Computed values

formula & symmetry & functional & elastic modulus C$_{13}$ [GPa] & elastic modulus C$_{33}$ [GPa] & elastic modulus C$_{44}$ [GPa] & Poisson's ratio (Voigt–Reuss–Hill average) & polycrystalline longitudinal sound velocity [km s⁻¹] & aggregate shear-wave velocity V$_S$ [km s⁻¹] \\
\hline
LiGeBiTe$_3$ & P3m1, #156 & DFT (PBEsol) & 23.63 & 54.76 & 22.96 & 0.249 & 3.183 & 1.840 \\
MgHgZn$_3$S$_5$ & R3m, #160 & DFT (PBEsol) & 45.95 & 125.8 & 21.19 & 0.338 & 4.712 & 2.331 \\